First-principles data

* CoFeIrNi [Pmmm, #47]: r2SCAN meta-GGA elastic tensor component C44 141 GPa, elastic tensor component C55 141 GPa, elastic tensor component C66 161 GPa
* Fr2SiP2 [Ibam]: r2SCAN+rVV10 splitting of the top two valence bands 0.73 eV
* Al3As2P [P63mc, #186], -1% uniaxial strain along [1-100]: r2SCAN meta-GGA (remark: without LO-TO splitting) highest optical phonon frequency at Γ 460 1/cm
* tetragonal RbAlF4(001)/monoclinic InTaO4(010) junction: r2SCAN+rVV10 with HSE06 band edges VBM of RbAlF4 relative to InTaO4 0.605 eV, CBM of RbAlF4 relative to InTaO4 4.91 eV
* huntite-type dysprosium aluminum borate: HSE06 hybrid DFT (remark: 4f levels left out) theoretical E_gap 7.48 eV
* SrCa3IrO6 [C2]: r2SCAN meta-GGA elastic tensor component C11 216 GPa, elastic tensor component C12 83.4 GPa, elastic tensor component C13 77.7 GPa, elastic tensor component C22 153 GPa, elastic tensor component C23 84.6 GPa, elastic tensor component C33 200 GPa
* MnFeF4 [Pnc2]: r2SCAN+U maximum spin moment within an atomic sphere 4.22 Bohr magnetons, splitting between spin-up and spin-down bands averaged over the top 1 eV of filled states 0.023 eV, average spin splitting within 1 eV above the conduction band minimum 0.008 eV, total energy of the lowest non-AM ordering minus that of the lowest AM ordering 5.0 meV per magnetic atom
* MoSeS [P-3m1], S vacancy: DD-RSH-CAM acceptor ionization energy (-/0) 0.86 eV, trap depth Ec − Et (-/0) 0.38 eV
* PtRhSi4Y2 [Amm2, #38]: r2SCAN meta-GGA EFG tensor eigenvalue Vzz for Rh 1.05 ×10²¹ V/m²
* ordered AlGaSe1.5S0.5Te [Cm, #8], 1 + 1 superlattice: HSE06 hybrid DFT mass per unit volume 4.205 g/cc, average nearest-neighbor distance ⟨dNN⟩ 2.408 angstrom, cell parameter a 12.78 angstrom, unit-cell parameter b 7.258 angstrom, unit-cell parameter c 7.311 angstrom, angle between the a and c axes of the conventional cell 123.3 degrees
* amorphous C62Si38 at 2.324 g/cm³: r2SCAN+rVV10 (remark: a learned potential made the glass) scalar pressure P -5.8 GPa
* Pd5Sn2 [Ibam, #72]: r2SCAN meta-GGA unscreened intraband plasma energy 4.96 eV, lowest principal unscreened plasma frequency 4.28 eV, plasmonic figure of merit −ε′/ε″ at 633 nm 0.32, solar-weighted absorptance of an optically thick sample 35 %, visible light transmission (VLT) through a 10 nm film 29 %, width of the hyperbolic region 0.00 eV
* BeCl5RbSr [C2/c, #15]: r2SCAN+rVV10 E_hull 85 meV/atom, atomization energy per atom 3.93 eV per atom, mass per unit volume 2.52 g/cc
* C18F12 [C2/c, #15]: r2SCAN+D3(BJ) E_form -0.74 eV per atom
* indium antimonate (InSbO4) [Cmcm, #63], on the lattice of InAsO4: HSE06 hybrid DFT lowest optical-branch frequency at the BZ center (negative for an imaginary mode) 98.88 1/cm
* BiLu2Sb [R-3m, #166]: DFT-LDA DOS within ~0.4 eV of EF 0.172 states/eV per atom